| compound | space group | system | theory | result |
|---|---|---|---|---|
| RbNa3Hg4 | Pmma | (010) surface | DFT (r2SCAN) | γ$_{surf}$ 0.2 J m-2 |
| hexagonal lithium cobalt oxide | P6$_3$/mmc | - | DFT (PBEsol) | C$_{11}$ 348.6 GPa; C$_{12}$ 106.1 GPa; C$_{13}$ 73.92 GPa; C$_{33}$ 269.9 GPa; C$_{44}$ -4.42 GPa |